Computed values

At the GGA-PBEsol level, neutral carbon at an interstitial site (Cᵢ) in rhombohedral Ba₂Pd₆SiP (No. 166) (30-site supercell) shows a density of states N(E) averaged over approximately E_F ± 0.4 eV of 0.354 states/eV per atom.
At the r²SCAN level, Na3PaGe2S6 (C2/m) shows an average volume per atom of 22 Å³/atom.
According to r²SCAN, tetragonal CrPd₅Au₂ (No. 139) has a maximum ρλ over the transport axes of 10.7 ×10⁻¹⁶ Ω m² and a spin polarization P of the electric current of 8 %.
At the r²SCAN level, monoclinic NaEr(SO₄)₂ (No. 11) shows an average second-order on-site IFC of Na atoms of 45 N/m, an average second-order on-site IFC of Er atoms of 240 N/m, an average second-order on-site IFC of S atoms of 1267 N/m and an average second-order on-site IFC of O atoms of 374 N/m.
According to r2SCAN shifted to the HSE06 gap, hexagonal Zn₂WMoN₄ (No. 187) has a calculated offset of the absorption onset above the band gap of 1.39 eV, a direct optical absorption onset E_onset at 10 μm⁻¹ of 2.73 eV, a direct absorption coefficient at 589 nm of 0.00 per μm and a photovoltaic efficiency limit of a 0.5 μm film from direct optical transitions of 4.7 %.
At the GGA-PBEsol level, Pb2CdSnTe4 (P2/m) shows a calculated band gap of 0.0 eV.
According to r2SCAN with HSE06 band edges, a nitrogen dopant on a sulfur site (N(S)) in cubic ZnAl₂S₄ (No. 227) (defect formation energy minimized over growth conditions) (remark: further charges may be stable) has an E_form at the VBM (q = +1) of 2.75 eV, an E_form at the VBM (q = 0) of 3.04 eV and an E_form at the VBM (q = -1) of 3.74 eV.
At the r2SCAN+rVV10 level, monoclinic Y₂ScIn₃Se₆ (No. 12) shows a ΔH_f of -1.4 eV/atom.
At the MACE-MPA-0 (machine-learned potential) level, orthorhombic Ni₅Al₇ (No. 38) shows a bulk modulus K of 121 GPa.
At the r²SCAN level, Mn2Ni3Ir3 (Pmmm) shows an electron occupation of the 3d subshell per manganese atom of 5.6, a centre of gravity of the occupied Mn 3d states with respect to the Fermi energy of -2.87 eV, an electron occupation of the 3d subshell per nickel atom of 8.8, a centre of gravity of the occupied Ni 3d states with respect to the Fermi energy of -2.05 eV, an electron occupation of the 5d subshell per iridium atom of 8.0 and a centre of gravity of the occupied Ir 5d states with respect to the Fermi energy of -3.46 eV.
At the r²SCAN level, Y4W2Ge3C3 (C2/c) shows a DOS(E_F) (with SOC) of 0.35 per eV per atom.
According to r2SCAN+rVV10, the 121Sb Mössbauer spectrum of monoclinic BiSbTe₃ (No. 10) has an isomer shift at Sb nuclei (InSb standard) of -6.14 mm/s, a Sb quadrupole coupling constant of 0.15 mm/s, an EFG tensor eigenvalue V_zz for Sb of -0.33 ×10²¹ V/m² and an asymmetry parameter η of the Sb EFG tensor of 0.10.
According to r2SCAN+rVV10, KBiP2Se6 (P21) has an EFG tensor eigenvalue V_zz for K of -0.28 ×10²¹ V/m², an asymmetry parameter η of the K EFG tensor of 0.83, an abs(C_Q) for K of 0.404 MHz, a highest-frequency K NQR line of 0.224 MHz, an EFG tensor eigenvalue V_zz for Bi of -8.74 ×10²¹ V/m² and an asymmetry parameter η of the Bi EFG tensor of 0.70.
At the r2SCAN+SOC level, hole transport in trigonal CaCO₃ (No. 150) shows a thermopower S with 1e+18 carriers/cm³ at 300 K of 759 μV/K, a thermopower S with 1e+19 carriers/cm³ at 300 K of 560 μV/K, a thermopower S with 1e+20 carriers/cm³ at 300 K of 363 μV/K and a thermopower S with 1e+21 carriers/cm³ at 300 K of 174 μV/K.
At the r2SCAN+rVV10 level, triclinic C₂₄H₂₄MnN₂O₈ (No. 2) shows a closest H–O contact distance of 0.98 Å, a closest H–C contact distance of 1.08 Å, a closest C–O contact distance of 1.26 Å, a closest N–C contact distance of 1.34 Å, a closest C–C contact distance of 1.38 Å and a closest Mn–O contact distance of 2.17 Å.
According to r2SCAN+rVV10, R-3m B(10-11) with a Pm-3m FeNi₃(111) overlayer (remark: this method failed a lab check: work of separation) has a work of separation W_sep of 4.54 J/m².
At the r²SCAN level, hexagonal Mg₁₅Sb (No. 187) (remark: metallic, and in good metals electrons carry most of the heat) shows a Pugh ratio (K/G) of 2.08, a longitudinal sound velocity of 5.52 km s⁻¹, a shear wave velocity of 2.98 km s⁻¹, a Debye velocity of 3.33 km s⁻¹, a θ_D of 351 K and a minimal lattice thermal conductivity (k_min) of 0.80 W/m·K.
According to r²SCAN, hexagonal Lu₅Ir₃ (No. 193) has a CIELAB lightness of 78, a CIE a* of 7, a CIELAB yellow-blue coordinate b* of 0.00 and a CIELAB chroma C* of 7.
According to MS-B86bl, trigonal PdPtMnTe₆ (No. 149) has a magnetic moment of 0.3 μB/atom.
According to GGA-PBEsol, Si3Ge6C (R3m) has an average volume per atom of 20 Å³/atom.
According to r²SCAN, monoclinic La₈Ga₂Bi (No. 12) has a ħω_p of 2.19 eV, a √⟨v_F²⟩ of 2.43 ×10⁵ m/s, a figure of merit ρ_0λ of 26.6 ×10⁻¹⁶ Ω m², a lowest plasma frequency ω_p of 1.93 eV, a maximum plasma frequency of 2.53 eV and a resistivity × MFP along the best axis of 20.3 ×10⁻¹⁶ Ω m².
At the HSE level, rhombohedral K₂PbBe₂F₈ (No. 166) shows a calculated band gap of 7.1 eV.
At the r²SCAN level, orthorhombic ZnAlF₅ (No. 71) shows an a-axis hole effective mass of 3.5 mₑ and a hole effective mass along [010] of 6.0 mₑ.
At the r²SCAN level, tetragonal ordered Hf₃In₀.₈Al₀.₂ (No. 123) shows a closest Hf–Al contact distance of 3.05 Å, a closest Hf–Hf contact distance of 3.05 Å and a closest Hf–In contact distance of 3.11 Å.